First-principles data

1. K2MgO10P2W (space group P1): r²SCAN cohesive energy with spin-orbit coupling 5.46 eV/atom
2. CrK2N4W (space group P1): r²SCAN cohesive energy with spin-orbit coupling 4.62 eV/atom
3. CoPt2 (space group Pnma): r²SCAN cohesive energy with spin-orbit coupling 5.09 eV/atom
4. K2MgHfS4 (space group P2/m): r²SCAN cohesive energy with spin-orbit coupling 4.36 eV/atom